Computed values

- K2NiP2 in No. 63: r²SCAN+rVV10 total magnetization 0.00 μB per formula unit
- (HS2O7)(N2S3) in No. 2: r²SCAN+D4 total magnetization 0.00 μB per formula unit